WN [P63mc] was studied in DFT-PBEsol, where its unit cell volume (4 atoms) equals 46.38 Å³.

Within r2SCAN+rVV10, BaCaPdAl [R3m] is found to have a unit cell volume (hexagonal axes) of 398.2 Å³, a number of atoms in the cell of 12 and a volume per atom of 33.18 Å³.

Within MS-B86bl, Al3Zn2PdY3 [P-62m] is found to have a unit cell volume of 182.3 Å³ and a number of formula units Z of 1.

ZnMg2BeSeTe3 [Amm2] was studied in DFT-HSE06, where its unit cell volume (Z = 2) equals 445.2 Å³ and its volume per atom equals 27.82 Å³.

Within r2SCAN+SOC, La2Sb [P4/nmm] is found to have a unit cell volume (Z = 2) of 200.7 Å³ and a volume per atom of 33.46 Å³.

Within PBE+U, tetragonal OsNiSr2O6 is found to have a unit cell volume of 251.2 Å³, a number of atoms in the cell of 20 and a volume per atom of 12.56 Å³.

Within MACE-MPA-0 (machine-learned potential), RuRb3F6 [I4/mmm] is found to have a unit cell volume (Z = 2) of 417.8 Å³.

Within PET-OMAD-S (machine-learned potential), Ga3AlIn2As4Sb2 [P1] is found to have a unit cell volume (Z = 1) of 316.3 Å³ and a volume per atom of 26.36 Å³.

N4I3BrCl4 [P-1] was studied in PET-OMat-S+D3(BJ) (machine-learned potential), where its unit cell volume equals 370.2 Å³ and its number of formula units Z equals 1.

Zn5Pd2La [Immm] was studied in DFT-r2SCAN, where its unit cell volume (Z = 2) equals 286.1 Å³ and its volume per atom equals 17.88 Å³.

Within DFT-PBEsol, ZrHf3O8 [P-42m] is found to have a unit cell volume of 130.7 Å³, a number of formula units Z of 1 and a volume per atom of 10.89 Å³.

Within DFT-r2SCAN, ScW15Rh48 [Fmm2] is found to have a unit cell volume of 3604 Å³ and a number of formula units Z of 4.

NiCoSi [F-43m] was studied in DFT (LDA) (remark: doubtful), where its unit cell volume equals 144.1 Å³, its number of formula units Z equals 4 and its volume per atom equals 12.01 Å³.

YSrLiH4F2 [I4mm] was studied in DFT-r2SCAN, where its unit cell volume equals 239.4 Å³, its number of formula units Z equals 2 and its volume per atom equals 13.30 Å³.

Within DFT-HSE06, CuAgTlAlS4 [I-4] is found to have a unit cell volume (Z = 2) of 348.9 Å³ and a volume per atom of 21.81 Å³.

Within MS0, InB5P4As2 [P3m1] is found to have a unit cell volume of 174.5 Å³, a number of formula units Z of 1 and a volume per atom of 14.54 Å³.